Compound, Space group, System, Method, E_vac − EF [eV], lab value
Ti2V2Ir, I4/mmm, "(110) surface, 8.6 Å film", BLYP, 3.54, -
B4Cr5, "P42/mmc, #131", "(112)-oriented surface, spin-unpolarized", PBEsol, 5.15, -
LaIr2O6, P-31m, (0001) surface, r2SCAN, 4.92, -
RuSiAsP, Pnma, (011) surface, PBEsol, 4.87, -
Ni3Si, Pm-3m, "(110) surface, no spin", r2SCAN, 4.78, -
IrMgRhV, "P4mm, #99", "(001)-oriented surface, terminated by Mg over Rh", r2SCAN, 3.49, -
Sr2Pt2In, C2/c, "(110) surface, ending in 2 Sr over Pt", r2SCAN, 2.59, -
Te (tellurium), "C2/m, #12", "(001)-oriented surface, terminated by a half layer of Te over Te and Te", r²SCAN+rVV10, 4.69, Te (P3121): work function 4.73 eV (thermal work function)
AuBe12, I4/mmm, "(110) surface, ending in half a plane of Be over 2 Be and 2 Be", r2SCAN, 4.50, -
brownmillerite-type Ca2GaMnO5, "Ima2, #46", "(100)-oriented surface, terminated by Ca over O", r2SCAN, 2.86, -
Ac2BiO2, "I4/mmm, #139", (105)-oriented surface, r2SCAN, 3.06, -
HfZn3, "P63/mmc, #194", (11-20)-oriented surface, r2SCAN, 4.43, -
FeNiSi2, "P21, #4", (100)-oriented surface, r2SCAN, 4.72, -
Ga3Zr2, "Fdd2, #43", (120)-oriented surface, r2SCAN, 4.33, -
Mo2V3W6, "C2/m, #12", (51-2)-oriented surface, r2SCAN, 4.16, -
AlCaPt2Sc, "I-4m2, #119", "(100)-oriented surface, 6.2-Å-thick slab", HSE06, 3.51, -